Calculations on Ga<sub>6</sub>P<sub>2</sub>As<sub>3</sub>Sb (P3m1) with DFT-PBEsol yield a unit-cell volume (Z = 1) of 272.6 Å³.

With DFT (r2SCAN), we obtain for Fe<sub>2</sub>CoPt<sub>4</sub>Cu (P4mm) a unit-cell volume (Z = 1) of 109.2 Å³.

With DFT (r2SCAN), we obtain for Fr<sub>3</sub>CsCuBr<sub>3</sub> (Amm2) a unit-cell volume of 823.7 Å³ and a number of atoms in the cell of 16.

With PBEsol+D3, we obtain for Bi<sub>2</sub>Sb<sub>2</sub>Se<sub>3</sub>Te<sub>3</sub> (Pm) a unit-cell volume of 297.4 Å³ and a number of atoms in the cell of 10.

With DFT (r2SCAN), we obtain for ordered Mg<sub>0.5</sub>Zn<sub>0.5</sub>O (I4<sub>1</sub>/amd) a unit-cell volume of 152.0 Å³ and a number of atoms in the cell of 16.

Calculations on Sn3SiGe4 (P-43m) with PW91 yield a unit-cell volume of 221.1 Å³, a number of formula units Z of 1 and a volume per atom of 27.64 Å³.

Calculations on CeNi2As2 (I4/mmm) with MACE-MPA-0 (machine-learned potential) yield a unit-cell volume (10 atoms) of 166.9 Å³.

Calculations on Pb<sub>2</sub>Hg<sub>2</sub>S<sub>3</sub>Te (R3m) with DFT-PBEsol yield a unit-cell volume (hexagonal axes, 24 atoms) of 752.6 Å³ and a volume per atom of 31.36 Å³.

With r2SCAN, at 300 K with vibrations, we obtain for Re3B (Cmcm) a unit-cell volume of 198.2 Å³ and a number of formula units Z of 4.

Calculations on Ba<sub>2</sub>ZnTeO<sub>6</sub> (Fm-3m) with PET-OMat-S (machine-learned potential) yield a unit-cell volume (40 atoms) of 564.2 Å³.

Calculations on InGaSe<sub>3</sub> (P3m1) with r2SCAN+rVV10 yield a unit-cell volume (Z = 1) of 126.5 Å³.

With r2SCAN+rVV10, we obtain for KInGa<sub>2</sub>Br<sub>8</sub> (P-3) a unit-cell volume of 421.2 Å³ and a number of atoms in the cell of 12.